Computed values

Formula & Space group & System & Method & Median mean free path Λ of thermal energy carriers [nm] & Median v$_g$ of heat-carrying phonons [km s⁻¹] & Median lifetime of heat-carrying phonons [ps] \\
\hline
δ-TaNi$_3$ & - & T/K = 300 & r²SCAN & 21 & 2.4 & 8.7 \\
Y$_2$Ag$_2$Te$_3$Se & Cm & T/K = 300 & r²SCAN+rVV10 & 20 & 1.6 & 11 \\
CaY$_2$Se$_4$ & Imma & T/K = 600 & r²SCAN+rVV10 & 18 & 2.2 & 8.2 \\
lithium europium tetraphosphate & C2/c & T/K = 600 & r²SCAN & 12 & 2.8 & 3.7 \\
La$_2$ZrSe$_5$ & Pnma & T/K = 300 & r²SCAN+rVV10 & 18 & 2.1 & 7.2 \\
strontium fluorapatite (S-FAP) & - & T/K = 300 & r²SCAN & 19 & 3.0 & 6.4 \\
Y2CuB4O10 & P21/c & at 600 K & r²SCAN & 18 & 4.1 & 5.1 \\
Li$_{14}$P$_2$O$_3$N$_6$ & P$\bar{3}$ & T/K = 300 & r²SCAN & 26 & 5.5 & 4.6 \\
bulk Janus 3R-molybdenum sulfoselenide & - & T/K = 600 & r²SCAN+rVV10 & 65 & 3.2 & 14 \\
VCoSi & F$\bar{4}$3m & T/K = 300 & r²SCAN & 65 & 4.0 & 16 \\
antifluorite K2O & Fm-3m & at 300 K & r²SCAN & 10 & 2.9 & 3.2 \\
Ca(VO)$_2$(PO$_4$)$_2$ & Fdd2 & T/K = 300 & r²SCAN+U & 24 & 3.9 & 6.2 \\
Y$_3$MnO$_6$ & Cmc2$_1$ & T/K = 600 & r²SCAN+U & 16 & 3.4 & 3.7 \\
Zn2MnO3 & Cc & at 300 K & r²SCAN+U & 78 & 3.0 & 26 \\
Ba$_2$MgAsP & Cmc2$_1$ & T/K = 300 & r²SCAN+rVV10 & 42 & 2.1 & 20 \\
ZnNiPtO$_4$ & Imma & T/K = 600 & r²SCAN+U & 97 & 2.9 & 28 \\